First-principles data

In₃Al₃S₂Te₄ (space group Cm, no. 8); r2SCAN+D3(BJ); unit cell volume: 747.3 Å³; number of formula units Z: 2; volume per atom: 31.14 Å³
Ni₂FeTi₃(PO₄)₆ (space group R3, no. 146); r2SCAN+U; unit cell volume (hexagonal axes): 1297 Å³; number of atoms in the cell: 108